First-principles data

Task: estimate the vdW-DF-cx result for rock-salt NaCl (Fm-3m).
Answer: volume of the unit cell 180.9 Å³, number of atoms in the cell 8 and volume per atom 22.61 Å³

Q: What does AM05 give for RuSi₂ (Fm3̄m)?
A: The volume of the unit cell (12 atoms) is 177.0 Å³ and the volume per atom is 14.75 Å³.

Task: estimate the PET-OMat-S (machine-learned potential) result for SrAu₆Ge (R3̄m).
Answer: volume of the unit cell (hexagonal axes) 545.6 Å³ and number of formula units Z 3

Q: What does DFT-r2SCAN give for Mo₃PtSeS₃Te₄ (R3m)?
A: The volume of the unit cell (hexagonal axes) is 829.7 Å³ and the number of formula units Z is 3.

Q: What does DFT-PBEsol give for C14 CeOs2 (P63/mmc)?
A: The volume of the unit cell is 213.8 Å³ and the number of formula units Z is 4.

Task: estimate the r²SCAN+rVV10 result for tantalum trisulphide (C2/m).
Answer: volume of the unit cell (48 atoms) 942.2 Å³

Q: What does r²SCAN+rVV10 give for AcMgTe (I4/mmm)?
A: The volume of the unit cell is 402.6 Å³ and the number of atoms in the cell is 12.

Q: What does DFT-r2SCAN give for MnCo₃Ge₂ (P3̄m1)?
A: The volume of the unit cell is 140.8 Å³ and the number of formula units Z is 2.

Q: What does DFT-r2SCAN give for silicon diphosphide (Pnnm)?
A: The volume of the unit cell is 96.30 Å³, the number of formula units Z is 2 and the volume per atom is 16.05 Å³.

Q: What does PET-OMAD-S (machine-learned potential) give for In₂PSb (P4̄m2)?
A: The volume of the unit cell is 118.9 Å³, the number of formula units Z is 1 and the volume per atom is 29.71 Å³.

Task: estimate the DFT-r2SCAN result for NbHfTaC₃ (Imm2).
Answer: volume of the unit cell (12 atoms) 138.7 Å³

Q: What does DFT-r2SCAN give for Na₃Li₅S₄ (Pm)?
A: The volume of the unit cell is 214.5 Å³ and the number of formula units Z is 1.